We ran r2SCAN+rVV10 on Mg3Mn(BF4)8 (space group C2/m) and found that its unit cell volume (Z = 2) is 977.7 Å³.
When SrCaAlSbO6 (space group Pc) is calculated with r²SCAN, the unit cell volume is 228.2 Å³, the number of formula units Z is 2 and the volume per atom is 11.41 Å³.
When Sr6IrO (space group P-31m) is calculated with SevenNet-l3i5 (machine-learned potential), the unit cell volume is 315.3 Å³ and the number of formula units Z is 1.
When Te4Bi3AsCl4 (space group Cm) is calculated with r2SCAN+D3(BJ), the unit cell volume (Z = 2) is 762.3 Å³.
We ran PBE on ordered Sc0.5In0.5N (space group Pmmn) and found that its unit cell volume (8 atoms) is 98.76 Å³ and its volume per atom is 12.35 Å³.
When SrZrO3 (space group Pnma) is calculated with rigid-ion Morse (force field), the unit cell volume is 280.5 Å³ and the number of formula units Z is 4.
When Sr2TiSnO6 (space group P4/mmm) is calculated with PBEsol, the unit cell volume (10 atoms) is 126.4 Å³.
We ran PET-OMat-S (machine-learned potential) on LaCoO3 (space group Imma) and found that its unit cell volume is 230.7 Å³ and its number of atoms in the cell is 20.
We ran PBEsol on Cu2GaBi (space group P-6m2) and found that its unit cell volume is 71.99 Å³ and its number of atoms in the cell is 4.
We ran r²SCAN on GeSi3 (space group P-4m2) and found that its unit cell volume is 82.96 Å³ and its number of formula units Z is 1.
We ran r²SCAN on cubic CuFe2O4 (space group Fd-3m) and found that its unit cell volume is 586.9 Å³ and its number of formula units Z is 8.
When In2Ga3N3As2 (space group R3m) is calculated with rev-vdW-DF2, the unit cell volume (hexagonal axes) is 539.6 Å³ and the number of formula units Z is 3.